1. Ag2Zn2InGaS6 [P1]: vdW-DF2 volume of the conventional unit cell 291.5 Å³, number of atoms in the cell 12, volume per atom 24.29 Å³
2. Ce3Al [P63/mmc]: vdW-DF2 volume of the conventional unit cell (8 atoms) 237.4 Å³
3. Al2PSb [P-4m2]: DFT (PBEsol) volume of the conventional unit cell (4 atoms) 97.83 Å³
4. PtCu [P4/nmm]: PET-MAD-S 1.6 (machine-learned potential) volume of the conventional unit cell 54.11 Å³, number of atoms in the cell 4, volume per atom 13.53 Å³
5. Pt10PbSi [Pmmm]: DFT (PBEsol) volume of the conventional unit cell 185.1 Å³, number of formula units Z 1, volume per atom 15.42 Å³
6. BaCaCuAl [R3m]: DFT (PBEsol) volume of the conventional unit cell (hexagonal axes, Z = 3) 381.6 Å³
7. Ni8CuAu [C2/m]: EAM (force field) volume of the conventional unit cell 230.7 Å³, number of atoms in the cell 20
8. KIrTe2 [R-3m]: HSE06 hybrid DFT volume of the conventional unit cell (hexagonal axes, Z = 3) 337.1 Å³, volume per atom 28.09 Å³
9. BaRhCoP2 [I-4m2]: HSE06 hybrid DFT volume of the conventional unit cell (Z = 2) 183.4 Å³
10. HfZrS4 [C2/m]: r2SCAN+D3(BJ) volume of the conventional unit cell 270.5 Å³, number of formula units Z 2
11. RuPt2Ni2Al5 [P4mm]: r2SCAN meta-GGA volume of the conventional unit cell (10 atoms) 131.2 Å³
12. MoNb5N6 [P-62m]: rev-vdW-DF2 volume of the conventional unit cell 126.6 Å³, number of formula units Z 1
13. Rb3Ba2CeO6 [C2/m]: r2SCAN meta-GGA volume of the conventional unit cell (24 atoms) 496.8 Å³
14. Ca2Ir4AlGe3 [P-4m2]: r2SCAN meta-GGA volume of the conventional unit cell (10 atoms) 178.7 Å³
15. wolframite-type ScNbO4: SevenNet-0 (machine-learned potential) volume of the conventional unit cell (Z = 2) 145.0 Å³
16. Sn2SiS2Se4 [P3m1]: DFT-LDA volume of the conventional unit cell 200.1 Å³, number of atoms in the cell 9, volume per atom 22.24 Å³
17. GeSb2Te4 [I-4m2]: MACE-MPA-0 (machine-learned potential) volume of the conventional unit cell 449.2 Å³, number of atoms in the cell 14, volume per atom 32.09 Å³
18. GeW2O8 [P2/c]: HSE06 hybrid DFT volume of the conventional unit cell 246.0 Å³, number of formula units Z 2
19. ScZrV2As2 [I4mm]: DFT (PBEsol) volume of the conventional unit cell (12 atoms) 193.2 Å³
20. BaCu2O2 [I41/amd]: r2SCAN+U volume of the conventional unit cell (Z = 4) 328.8 Å³, volume per atom 16.44 Å³
21. BaCaGa4O8 [P-31m]: HSEsol volume of the conventional unit cell 187.3 Å³, number of formula units Z 1, volume per atom 13.38 Å³
22. A15 V3Si [Pm-3n]: HSE12s volume of the conventional unit cell 100.9 Å³, number of formula units Z 2
23. Hf4GaSe8 [F-43m]: DFT (PBEsol) volume of the conventional unit cell 1211 Å³, number of formula units Z 4
24. Ti3NbN [Pm-3m]: r2SCAN meta-GGA volume of the conventional unit cell (Z = 1) 72.36 Å³
25. CuAgHgSiSeTe3 [P1]: HSE06 hybrid DFT volume of the conventional unit cell (Z = 1) 227.2 Å³, volume per atom 28.40 Å³
26. SrAg2Se2 [I4/mmm]: HSE06 hybrid DFT volume of the conventional unit cell 237.4 Å³, number of atoms in the cell 10
27. tetragonal CHN [I4mm]: rVV10 volume of the conventional unit cell (Z = 2) 74.47 Å³
28. CuGaCl4 [I-4]: r2SCAN meta-GGA volume of the conventional unit cell (12 atoms) 302.4 Å³, volume per atom 25.20 Å³
29. LaCu4Al8 [I4/mmm]: r2SCAN meta-GGA volume of the conventional unit cell (Z = 2) 402.0 Å³
30. FeMoO4 [I41md]: PBE+U volume of the conventional unit cell (24 atoms) 269.5 Å³
31. PdPtS2 [R3m]: DFT-LDA volume of the conventional unit cell (hexagonal axes) 200.2 Å³, number of atoms in the cell 12
32. Ba2Sr3V3O13 [P-3]: r2SCAN+U volume of the conventional unit cell 677.5 Å³, number of atoms in the cell 42